First-principles data

At the r2SCAN+rVV10 level, SnIrAs (space group Pmn21, orthorhombic) shows a mean atomic volume of 19.1 Å³/atom.
At the PET-OMAD-S (machine-learned potential) level, In4KRb3Sb4H4 (space group R3m, rhombohedral) shows a mean atomic volume of 29.4 Å³/atom.